Calculated properties

| Compound | Functional | Result |
|---|---|---|
| NiAs-type ScTe | r2SCAN meta-GGA | unit cell volume 103.1 Å³; number of formula units Z 2 |
| alpha-Ge | DFT-LDA | unit cell volume 181.0 Å³; number of atoms in the cell 8 |